First-principles data

DFT (r2SCAN) predicts that As2 Ca1 Ni1 Rh1 (space group P4/nmm) has a Ni 3d orbital occupancy per atom of 8.9, a mean energy of the filled nickel 3d states measured from the Fermi level of -2.30 eV, a Rh 4d orbital occupancy per atom of 8.3, a mean energy of the filled rhodium 4d states measured from the Fermi level of -2.99 eV, an As 4s orbital occupancy per atom of 1.7 and a mean energy of the filled arsenic 4s states measured from the Fermi level of -11.88 eV.
DFT (PBEsol) gives La2 Sb1 Se1 (space group R3̄m) a min. optical phonon freq. at Γ (imag. as negative) of 99.67 cm⁻¹, a basal-plane resistivity due to electron-phonon scattering at 300 K of 28.61 μΩ cm, a phonon-induced electrical resistivity in the c direction at 300 K of 24.03 μΩ cm, an e-ph coupling constant of 0.268 and an electron mean free path λ (300 K) of 8.315 nm.
r2SCAN+rVV10 predicts that the rhombohedral B₆P (0001)/cubic ZrO₂ (111) interface has an ideal work of separation of 1.97 J m-2, a shortest interatomic distance across the interface of 1.42 Å and an interfacial dipole energy of 0.89 eV.
r2SCAN+rVV10 predicts that RbPuBrCl3 (space group C2/m) has an electron DOS effective mass of 5.4 m_0, an effective density of states in the conduction band at 300 K of 3.1e+20 cm^-3, an energy separation to the next conduction band of the same spin of 0.08 eV, a spin splitting between the conduction band edges of 1.64 eV, a valence-band density-of-states effective mass of 28 m_0 and a valence band effective density of states N_v at 300 K of 3.7e+21 cm^-3.
r2SCAN + spin-orbit coupling predicts that Co1 Fe5 (space group P1̄) has a MCA constant of 0.086 MJ/m³, a magneto-crystalline anisotropy energy E_MCA of 0.0062 meV per magnetic atom, an anisotropy field of 0.086 T, a magnetic hardness parameter of 0.13, a theoretical limit of the magnetic energy product (BH)_max of 165 kJ/m³ and a magnetic polarization J (spin only) of 2.51 T.
DFT (r2SCAN) predicts that Li1 O2 Sc1 (space group I4₁/amd) (temperature: 2000, phases: crystal) has a crystal volume V at T = 2000 K from ab initio MD of 11.12 Å3/atom.
DFT (PBEsol) predicts that Hf1 P2 Sr1 (space group R3̄m) has an electrical resistivity at 300 K of 32 μΩ cm.
r2SCAN+rVV10 gives amorphous Si50La39P11 oxide (remark: a learned potential made the glass; this method failed its lab check; its conductivities tend to be low) an Allen–Feldman κ at 100 K of 0.342 W/(m K), an Allen–Feldman κ at 150 K of 0.438 W/(m K), an Allen–Feldman κ at 200 K of 0.502 W/(m K), an Allen–Feldman κ at 250 K of 0.548 W/(m K), an Allen–Feldman κ at 400 K of 0.630 W/(m K) and an Allen–Feldman κ at 500 K of 0.661 W/(m K).
r2SCAN+rVV10 gives F6 Zn1 (space group P1̄) a B_0 of 25 GPa.
r2SCAN+rVV10 predicts that the 99Ru Mössbauer spectrum of Ca2FeRuB2 (space group P-4m2) has a Ru isomer shift δ (vs. Ru metal) of 0.07 mm/s, a ruthenium nuclear quadrupole coupling e²Qq of 0.88 mm/s, a V_zz(Ru) of 11.4 ×10²¹ V/m² and an asymmetry parameter of the electric field gradient at Ru of 0.00.
r2SCAN+rVV10 gives O7 Rh2 W1 (space group P2₁/c) a D_calc of 7.40 g/cc, an energy relative to competing phases of 79 meV/atom, a cohesive energy of 5.45 eV per atom and a total DOS at the Fermi energy of 0.17 per eV per atom.
r2SCAN+rVV10 shifted to the HSE06 gap gives Ag1 Au1 Ba1 Ge1 Se4 (space group C2) a calculated onset–gap separation (E_onset − E_gap) of 1.15 eV, an E_onset (direct absorption, α = 10/μm) of 2.67 eV, an α at 589 nm (direct transitions only) of 1.4 per μm and an ideal solar conversion efficiency of a 0.5 micron thick PV cell without phonon-assisted absorption of 14.3 %.
DFT (r2SCAN) predicts that As1 Ge5 W3 (space group C2) has a formation energy per atom of 0.3 eV per atom.
a learned potential gives Si₀.₈₅Al₀.₁₅O₁.₁₇₂N₀.₅₀₂ glass a mass density ρ_m of 2.590 g/cc, an atomic number density of 77.665 atoms/nm³ and a mean cationic coordination number of 4.012.
BEEF-vdW predicts that the (100) surface plane of Pd3 Pt4 (space group Immm) (5.5 Å film) (remark: doubtful: it includes the strain energy of another functional's geometry) has a γ_surf of 1.8 J m-2.
DFT (r2SCAN) gives Li1 N3 Si2 (space group Cmc2₁) an average on-site force constant of Li of 64 N/m, an average on-site force constant of Si of 583 N/m and an average on-site force constant of N of 424 N/m.
TM predicts that B1 Hf1 Zr1 (space group P2/m) (1 + 1 superlattice) has a near-Fermi-level density of states (DOS, window half-width ≈ 0.4 eV) of 0.614 states/eV per atom.
DFT (r2SCAN) gives Ag5 Cl2 F3 (space group C2/m) a V_zz(Cl) of -3.07 ×10²¹ V/m², an asymmetry parameter of the electric field gradient at Cl of 0.13, an unsigned quadrupole coupling constant (QCC) of Cl of 6.07 MHz and a highest Cl NQR frequency of 3.04 MHz.
r2SCAN+rVV10 predicts that Co1 P1 Sr1 (space group P4/nmm) has a normalized volume derivative of the magnetic moment, (V/M)(dM/dV) of 0.94 and a hydrostatic bulk modulus of 40.4 GPa.
DFT (r2SCAN) gives P1 Pt5 Zn1 (space group P4/mmm) a bare Drude plasma energy of 4.37 eV, a lowest plasmon energy ħω_pl of 17.98 eV, a solar absorptance α_s (opaque) of 38 %, a fraction of daylight transmitted by a 10-nm-thick film of 13 %, a hyperbolic window width of 0.00 eV and an average interband ε₂ between 800 and 2500 nm of 34.
hybrid DFT (HSE06) predicts that Cd3In2GaP3Se3 (space group Cm) (+1.6% biaxial strain in the (010) plane) has a distance from phosphorus to the furthest atom in its first coordination sphere of 2.598 Å and a lattice strain Δd/d_0 of the (010) planes of -1.138 %.
hybrid DFT (HSE06) predicts that antiperovskite Ni₃ZnC (+0.8% biaxial strain in the (001) plane) has a min. optical phonon freq. at Γ (imag. as negative) of 146.6 cm⁻¹.
mBEEF predicts that As6 Hf2 Mo1 (space group C222) has a formation energy per atom of -0.4 eV per atom.
DFT (r2SCAN) gives ZrTiMn4 (space group R3m) a formation energy per atom of -0.1 eV per atom.